DFT results

rhombohedral BiLaO3 [#148] was studied in r2SCAN, where its Fröhlich α (electrons) equals 2.28, its electron polaron binding energy equals 138 meV, its polaron-renormalized electron effective mass equals 1.2 mₑ, its hole polaron coupling constant (Froehlich alpha) equals 4.28, its hole polaron binding energy equals 265 meV and its average longitudinal optical (LO) phonon energy equals 58 meV.